Computed values

Compound	Space group	Functional	Cell volume per atom [Å³ per atom]
LaAsO4	I4_1/amd	GGA-PBEsol	14.8
cesium rubidium cadmium arsenide (CsRbCd2As2)	P4mm	r2SCAN+SOC	31.0